Calculated properties

formula; space group; functional; result
trigonal MgCu2Rb3Cl9; P-3m1, No. 164; DFT-r2SCAN; "DOS effective mass m_d* of the conduction band 1.6 m_0; electron effective density of states (Nc) at 300 K 4.9e+19 per cm³; energy distance to the next-lowest conduction band with the same spin orientation 0.00 eV; hole effective mass m_h* 1.6 m_0; m_dh* 2.2 m_0; effective density of states in the valence band at 300 K 8.4e+19 per cm³"
monoclinic MoScO2; C2/c, No. 15; r2SCAN+U; "DOS effective mass m_d* of the conduction band 0.95 m_0; electron effective density of states (Nc) at 300 K 2.3e+19 per cm³; energy distance to the next-lowest conduction band with the same spin orientation 0.77 eV; hole effective mass m_h* 0.90 m_0; m_dh* 3.2 m_0; effective density of states in the valence band at 300 K 1.4e+20 per cm³"
orthorhombic arsenic(V) oxide; -; DFT-r2SCAN; "DOS effective mass m_d* of the conduction band 0.41 m_0; electron effective density of states (Nc) at 300 K 6.7e+18 per cm³; energy distance from the lowest conduction band to the next 1.89 eV; hole effective mass m_h* 7.3 m_0; m_dh* 8.6 m_0; effective density of states in the valence band at 300 K 6.3e+20 per cm³"
melilite-type ZnBa2Ge2O7; -; DFT-r2SCAN; "DOS effective mass m_d* of the conduction band 0.40 m_0; electron effective density of states (Nc) at 300 K 6.2e+18 per cm³; energy distance from the lowest conduction band to the next 1.97 eV; hole effective mass m_h* 4.3 m_0; m_dh* 3.9 m_0; effective density of states in the valence band at 300 K 1.9e+20 per cm³"
NaH2As3O9; P-1; DFT-r2SCAN; "DOS effective mass m_d* of the conduction band 0.54 m_0; electron effective density of states (Nc) at 300 K 1e+19 per cm³; energy distance from the lowest conduction band to the next 1.53 eV; m_dh* 28 m_0; effective density of states in the valence band at 300 K 3.7e+21 per cm³; valence-band separation E_v1 − E_v2 0.00 eV"
CsInS2; C2/c; r2SCAN+rVV10; "DOS effective mass m_d* of the conduction band 0.32 m_0; electron effective density of states (Nc) at 300 K 4.4e+18 per cm³; energy distance from the lowest conduction band to the next 0.45 eV; hole effective mass m_h* 1.8 m_0; m_dh* 8.4 m_0; effective density of states in the valence band at 300 K 6.1e+20 per cm³"
C15H13ClN2O3; P-1; r2SCAN+rVV10; "DOS effective mass m_d* of the conduction band 2.6 m_0; electron effective density of states (Nc) at 300 K 1e+20 per cm³; energy distance from the lowest conduction band to the next 0.24 eV; hole effective mass m_h* 3.5 m_0; m_dh* 2.9 m_0; effective density of states in the valence band at 300 K 1.3e+20 per cm³"
TlAlMo2O8; P-3m1; DFT-r2SCAN; "DOS effective mass m_d* of the conduction band 13 m_0; electron effective density of states (Nc) at 300 K 1.1e+21 per cm³; energy distance from the lowest conduction band to the next 0.00 eV; hole effective mass m_h* 3.1 m_0; m_dh* 6.0 m_0; effective density of states in the valence band at 300 K 3.7e+20 per cm³"